Within r2SCAN, K(H3PO4)(H2PO4) (space group P21/c) is found to have a potassium phonon band centre of 109 cm-1, a hydrogen phonon band centre of 1541 cm-1, a phosphorus phonon band centre of 624 cm-1 and an oxygen phonon band centre of 498 cm-1. Within r2SCAN+rVV10, C₆H₁₂Li₂O₁₂S₂ (space group P1̄) is found to have a lithium phonon band centre of 345 cm-1, a hydrogen phonon band centre of 1688 cm-1, a carbon phonon band centre of 887 cm-1, an oxygen phonon band centre of 464 cm-1 and a sulfur phonon band centre of 656 cm-1.